DFT results

## LaNiZn (No. 12)
DFT (r2SCAN) results
electronic DOS at the Fermi energy: 0.64 per eV per atom

## La2ZnO4 (No. 64)
hybrid DFT (HSE06) results
theoretical electronic band gap: 3.53 eV

## SnGe2As3 (C2/m)
r2SCAN+rVV10 shifted to the HSE06 gap results
static index of refraction (electronic only): 3.81
high-frequency dielectric constant ε_∞: 14.5
real part of the complex refractive index at 589 nm: 4.42
long-wavelength birefringence: 0.215
optical birefringence at 589 nm: 0.558
direct-transition absorption onset at α = 1 × 10⁴ cm⁻¹: 0.94 eV

## La2Mg2Sb3 (No. 12)
r2SCAN+rVV10 results
bulk elastic modulus: 52 GPa

## HCoOCl(11-20) surface (No. 186), 8.2 Å thick film
hybrid DFT (HSE06) results
maximum atom-resolved spin moment: 2.688 μB

## Mg2AuSn(110) surface (No. 123), 9.2 Å thick film
DFT (r2SCAN) results
E_surf: 0.69 J/m2

## Cd(0001) deposited on hexagonal CdSe(0001)A
r2SCAN+rVV10 results
minimum distance across the interface d_min: 2.99 angstrom
interfacial dipole shift: -0.52 eV

## SeO2 (P42/mbc), +0.75% shear strain between [110] and [001]
HISS results
theoretical electronic band gap: 5.86 eV